First-principles data

formula, space group, functional, remark, alloy formation energy referenced to the Fm-3m phases of lithium and silver [meV atom⁻¹]
intermetallic Li₃Ag, #221, r²SCAN+D4, doubtful: the cell and its end members may not have kept one structure, -72.49